Task: estimate the r2SCAN+rVV10 result for Nb2PdSe6 (space group P21/c).
Answer: unit cell volume (Z = 6) 1239 Å³ and volume per atom 22.94 Å³

Task: estimate the DFT-PBEsol result for Ca<sub>8</sub>Pd (space group No. 225).
Answer: unit cell volume (Z = 4) 1355 Å³ and volume per atom 37.65 Å³

Task: estimate the DFT-r2SCAN result for LiZr<sub>2</sub>N<sub>3</sub> (space group No. 12).
Answer: unit cell volume (24 atoms) 282.0 Å³ and volume per atom 11.75 Å³

Task: estimate the TPSS result for AlB2-type HfB<sub>2</sub>.
Answer: unit cell volume (3 atoms) 29.47 Å³

Task: estimate the DFT-PBE result for FeMoO4 (space group F-43m).
Answer: unit cell volume 619.0 Å³ and number of formula units Z 4

Q: What does r2SCAN+rVV10 give for CdO (space group No. 225)?
A: The unit cell volume is 104.2 Å³, the number of atoms in the cell is 8 and the volume per atom is 13.03 Å³.

Q: What does DFT-r2SCAN give for ZnPd3O7 (space group R-3)?
A: The unit cell volume (hexagonal axes, 66 atoms) is 770.2 Å³.

Task: estimate the DFT-HSE06 result for CuGa<sub>3</sub>As<sub>2</sub>Te<sub>2</sub> (space group No. 115).
Answer: unit cell volume 201.4 Å³, number of formula units Z 1 and volume per atom 25.17 Å³

Q: What does HISS give for Ba<sub>3</sub>CaZn<sub>4</sub>Ge<sub>4</sub> (space group No. 12)?
A: The unit cell volume (24 atoms) is 631.9 Å³.

Q: What does DFT (LDA) give for Ag2CdSiSSe3 (space group Cm)?
A: The unit cell volume is 375.7 Å³ and the number of atoms in the cell is 16.

Task: estimate the DFT-PBE result for Li3PSeS3 (space group Ama2).
Answer: unit cell volume 662.5 Å³ and number of formula units Z 4

Task: estimate the r2SCAN+U result for AcFeTcO<sub>6</sub> (space group No. 149).
Answer: unit cell volume (Z = 1) 124.6 Å³

Task: estimate the PET-MAD-S 1.6 (machine-learned potential) result for orthorhombic NiGe (space group No. 62).
Answer: unit cell volume (8 atoms) 106.4 Å³ and volume per atom 13.30 Å³

Q: What does DFT-r2SCAN give for Y<sub>2</sub>AuCu (space group No. 225)?
A: The unit cell volume is 352.0 Å³ and the number of formula units Z is 4.

Q: What does DFT-r2SCAN give for LaNi2P2 (space group I4/mmm)?
A: The unit cell volume (10 atoms) is 160.3 Å³.

Q: What does DFT-r2SCAN give for VCoP<sub>2</sub> (space group No. 164)?
A: The unit cell volume is 51.84 Å³, the number of formula units Z is 1 and the volume per atom is 12.96 Å³.

Task: estimate the DFT-r2SCAN result for Pu<sub>5</sub>Ga<sub>3</sub> (space group No. 140).
Answer: unit cell volume 763.8 Å³ and number of atoms in the cell 32

Task: estimate the HSE06+D3 result for MnIn2F6 (space group P-1).
Answer: unit cell volume (Z = 1) 123.6 Å³

Q: What does DFT-HSE06 give for In5N2P2As (space group R3m)?
A: The unit cell volume (hexagonal axes) is 654.2 Å³ and the number of atoms in the cell is 30.

Task: estimate the DFT-PBEsol result for Ba<sub>2</sub>IrO<sub>3</sub> (space group No. 71).
Answer: unit cell volume 203.2 Å³, number of atoms in the cell 12 and volume per atom 16.94 Å³

Task: estimate the DFT-PBEsol result for CaGaSbS (space group R3m).
Answer: unit cell volume (hexagonal axes, 12 atoms) 360.9 Å³

Q: What does DFT-HSE06 give for Nb<sub>7</sub>Co (space group No. 229)?
A: The unit cell volume is 273.0 Å³, the number of formula units Z is 2 and the volume per atom is 17.06 Å³.

Q: What does PET-MAD-S 1.6 (machine-learned potential) give for WC (space group No. 225)?
A: The unit cell volume (Z = 4) is 82.74 Å³.

Task: estimate the DFT-PBEsol result for Cu2Bi2SnO4SeS (space group Cmcm).
Answer: unit cell volume (44 atoms) 652.7 Å³ and volume per atom 14.83 Å³